| Crystal | Symmetry | Functional | Unit-cell volume [Å³] | Number of formula units Z | Volume per atom [Å³] |
|---|---|---|---|---|---|
| Ni3OF5 | #10 | r2SCAN+U | 198.4 | 2 | 11.02 |